{"formula": "MgBeCd4Se2Te4", "sg": "C2", "case": "-1% uniaxial strain along [010]", "xc": "PBEsol", "lowest ω_opt(Γ) (< 0 if imaginary) [1/cm]": 34.22}
{"formula": "HgZnSe2", "sg": "I-42d", "case": "at 4.5 GPa", "xc": "LDA", "lowest ω_opt(Γ) (< 0 if imaginary) [1/cm]": -34.14}
{"formula": "mercury zinc telluride (HgZnTe2)", "sg": "Pmc2_1", "xc": "r²SCAN", "lowest ω_opt(Γ) (< 0 if imaginary) [1/cm]": 20.34, "orientation-averaged phonon thermal conductivity at 300 K [W m⁻¹ K⁻¹]": 1.423, "average κL at 300 K (isotopically pure) [W m⁻¹ K⁻¹]": 1.432}
{"formula": "KAgC2", "sg": "P4/mmm", "xc": "PBEsol", "lowest ω_opt(Γ) (< 0 if imaginary) [1/cm]": 62.74}
{"formula": "alpha-krypton(II) fluoride", "case": "4 GPa", "xc": "rVV10", "lowest ω_opt(Γ) (< 0 if imaginary) [1/cm]": 190.2}
{"formula": "O1-nickel(IV) oxide", "case": "-0.8% strain applied along the [1-100] axis", "xc": "rVV10", "remark": "doubtful: it relaxed to a cell whose proportions differ from the given one's by over 8%", "lowest ω_opt(Γ) (< 0 if imaginary) [1/cm]": 470.2}
{"formula": "MgLi5", "sg": "P-62m", "xc": "HSE06", "lowest ω_opt(Γ) (< 0 if imaginary) [1/cm]": 125.0}
{"formula": "intermetallic Co2ZnSn", "sg": "Fm-3m", "case": "+0.8% equibiaxial strain in (110)", "xc": "r²SCAN", "lowest ω_opt(Γ) (< 0 if imaginary) [1/cm]": 172.4}